Calculated properties

r2SCAN+rVV10 predicts that a-Ge$_{24}$Se$_{62}$Te$_{14}$ (remark: a learned potential made the glass) has a phonon entropy at 300 K of 5.04 k_B per atom and a zero-point vibrational energy of 26.7 meV per atom.
r²SCAN predicts that calcium hexaboride (CaB6) [Pm$\bar{3}$m] has an entropy of lattice vibrations at 50 K of 4.2 J/(mol K), an entropy of lattice vibrations at 100 K of 17.5 J/(mol K), an entropy of lattice vibrations at 200 K of 48.3 J/(mol K), an entropy of lattice vibrations at 298 K of 79.1 J/(mol K), an entropy of lattice vibrations at 600 K of 161.7 J/(mol K) and an entropy of lattice vibrations at 1000 K of 239.4 J/(mol K). In experiments on it, the standard entropy is 18.47 cal/(mol K) (298 K).
r²SCAN predicts that Ba2Mg2GeSi [P4mm] has a hull distance of 0.0 meV per atom, a cohesive energy of the solid of 3.23 eV atom⁻¹, a DOS at E$_{F}$ of 0.08 per eV per atom, an unrenormalized Sommerfeld coefficient γ$_{0}$ of 1.14 mJ/(mol K²) and a crystallographic density D$_{x}$ of 4.11 g/cm³.
r²SCAN gives Fe$_{2}$GdSi$_{2}$ [I4/mmm] a hull distance of 0.0 meV per atom, a cohesive energy of the solid of 5.08 eV atom⁻¹, a DOS at E$_{F}$ of 0.27 per eV per atom, an unrenormalized Sommerfeld coefficient γ$_{0}$ of 3.15 mJ/(mol K²) and a crystallographic density D$_{x}$ of 6.84 g/cm³.
r²SCAN predicts that InGaPAs [P3m1] has an entropy at 298.15 K of 128.68 J/(mol K).
r2SCAN, harmonic gives Y$_{2}$VO$_{8}$As [I$\bar{4}$m2] a ratio of upper to lower edge energy of the lowest-energy phonon gap with the r2SCAN meta-GGA (taken as 1 if gapless) of 1.5, a zero-point energy E$_{ZP}$ from r2SCAN phonons of 73.1 meV per atom and a vibrational entropy S$_{vib}$ at 298 K (r2SCAN) of 228 J/(mol K).
PBEsol+DMFT predicts that the (001) lacunar spinel GaV$_{4}$Se$_{8}$ surface [F$\bar{4}$3m] (5.0 Å thick) has an electronic specific heat coefficient of 147.5 mJ/(mol K²).
PBEsol+DMFT gives Cu$_{3}$Ni$_{6}$Ru$_{4}$Co$_{2}$ [C2/m] an electronic specific heat coefficient of 79.75 mJ/(mol K²).